Calculated properties

alpha-quartz SiO2 in P3221, Mg on Si's site next to S on O's site / PBE0 / E_bind for (Mg_Si–S_O)′ from Mg_Si′ + S_O^× (positive means attraction) 2.11 eV / E_bind for (Mg_Si–S_O)′′ from Mg_Si′′ + S_O^× (positive means attraction) 0.71 eV